First-principles data

According to r2SCAN, NiWB [Pnma] has a unit-cell volume of 122.6 Å³, a number of atoms in the cell of 12 and a volume per atom of 10.22 Å³.

At the PBE level, CuCaSe2 [P4/mmm] shows a unit cell volume of 94.09 Å³ and a number of atoms in the cell of 4.

According to HSE06, Pd2SrP4 [I4/mmm] has a cell volume V of 270.2 Å³ and a number of formula units Z of 2.

According to rev-vdW-DF2, GaB3Sb4 [Amm2] has a unit cell volume (16 atoms) of 341.8 Å³.

At the MACE-MPA-0 (machine-learned potential) level, FeMnV [P4/nmm] shows a cell volume V (6 atoms) of 72.75 Å³ and a volume per atom of 12.13 Å³.

According to LDA, ZnLiKSe2 [I-4m2] has a unit cell volume of 213.4 Å³, a number of formula units Z of 2 and a volume per atom of 21.34 Å³.

According to r2SCAN+rVV10, ordered Mg0.25Hg0.75O [C2] has a volume of the unit cell (48 atoms) of 680.2 Å³.

According to PBE+U, CrMnKF6 [Imma] has a cell volume (36 atoms) of 599.4 Å³.

According to r2SCAN, GdAl3(BO3)4 [R32] has a cell volume (hexagonal axes, Z = 3) of 544.2 Å³ and a volume per atom of 9.070 Å³.

According to r2SCAN+SOC, WZr4 [I4/m] has a volume of the unit cell of 216.3 Å³ and a number of atoms in the cell of 10.

At the HSEsol level, gadolinium hexaboride [Pm-3m] shows a unit cell volume (7 atoms) of 67.69 Å³.

At the r2SCAN+rVV10 level, Ge2SbTe3 [P21/m] shows a unit cell volume (Z = 2) of 364.2 Å³.

At the r2SCAN level, L12 Pd3Y shows a cell volume V of 68.92 Å³ and a number of atoms in the cell of 4.

According to HSE06, InNaK2P2 [Ibam] has a volume of the conventional unit cell (24 atoms) of 660.0 Å³ and a volume per atom of 27.50 Å³.

According to PBEsol, Ga4IrCa [Pmma] has a unit cell volume (Z = 2) of 215.6 Å³.

According to r2SCAN, MgAg2GeS4 [I-4] has a volume of the conventional unit cell of 357.9 Å³ and a number of formula units Z of 2.

According to PBEsol, AlB2-type ZrB2 [P6/mmm] has a conventional cell volume of 30.23 Å³ and a number of formula units Z of 1.

At the r2SCAN level, SnAg4Cu [C2/m] shows a cell volume (Z = 2) of 208.2 Å³.

At the PBEsol level, Hf4ZrN5 [I4/m] shows a unit-cell volume of 229.1 Å³ and a number of formula units Z of 2.

At the PBE+D3(BJ) level, CaF2 [P42/mnm] shows a conventional cell volume (Z = 2) of 95.41 Å³.

According to HSE06, SnAu2MgCa [I-4m2] has a unit cell volume (10 atoms) of 233.2 Å³.

At the r2SCAN level, Sr2RbCsCl6 [Cmmm] shows a conventional cell volume of 695.5 Å³, a number of atoms in the cell of 20 and a volume per atom of 34.78 Å³.

According to PBEsol, VMnYSi2 [I-4m2] (remark: doubtful) has a volume of the conventional unit cell (10 atoms) of 156.1 Å³.

At the r2SCAN+D3(BJ)-ATM level, BaSrCl4 [R-3m] shows a volume of the conventional unit cell (hexagonal axes) of 545.4 Å³, a number of atoms in the cell of 18 and a volume per atom of 30.30 Å³.

At the r2SCAN+D3(BJ) level, Ti2S2SeTe [Pm] shows a unit cell volume (6 atoms) of 133.3 Å³.

According to r2SCAN, SnInAuPt [P3m1] has a cell volume V (4 atoms) of 85.44 Å³.

According to PBE, barium carbonate [R3m] has a cell volume V (hexagonal axes) of 238.0 Å³ and a number of formula units Z of 3.

According to MACE-MPA-0 (machine-learned potential), Fe2WHf [P4/mmm] has a volume of the unit cell (4 atoms) of 57.37 Å³.

At the SevenNet-l3i5 (machine-learned potential) level, lithium tantalate [Cmcm] shows a conventional cell volume of 293.1 Å³ and a number of atoms in the cell of 20.

At the r2SCAN level, In3PtLa [I4mm] shows a unit cell volume of 248.6 Å³ and a number of formula units Z of 2.

At the r2SCAN level, Sc2OsIr [Fm-3m] shows a cell volume of 263.2 Å³ and a number of atoms in the cell of 16.

At the r2SCAN level, GaThLa2 [Cmcm] shows a unit cell volume of 498.9 Å³, a number of atoms in the cell of 16 and a volume per atom of 31.18 Å³.